First-principles data

r²SCAN gives ordered Hf1.5Ti0.5InC (No. 156) an interband ε2 averaged over 800–2500 nm of 22.

r²SCAN predicts that ordered PdIn0.75Al0.25 (No. 146) has an interband ε2 averaged over 800–2500 nm of 33.

r²SCAN gives Sc2MgRh4Ga (P4/mmm) an interband ε2 averaged over 800–2500 nm of 38.

r2SCAN+rVV10 gives As1 Se6 Zr2 (No. 12) an interband ε2 averaged over 800–2500 nm of 6.3.

r²SCAN predicts that Ca3Ge2Si2 (Immm) has an interband ε2 averaged over 800–2500 nm of 17.

r²SCAN predicts that LaRu2SiC (Cmcm) has an interband ε2 averaged over 800–2500 nm of 29.

r²SCAN predicts that Ga5 Ni1 Rh4 (No. 123) has an interband ε2 averaged over 800–2500 nm of 28.